Task: estimate the r²SCAN+rVV10 result for ordered Sb₂Te₁.₅Se₁.₅ (space group Cm).
Answer: computed ΔE (lowest direct gap − fundamental gap, free-standing 1L) 0.21 eV, IP of the freestanding monolayer 5.19 eV, vacuum level offset ΔE_vac between the two sides of an isolated layer 0.23 eV, computed bulk-to-monolayer band-gap widening 0.57 eV and net magnetic moment per unit area of a freestanding monolayer 0 μB per nm²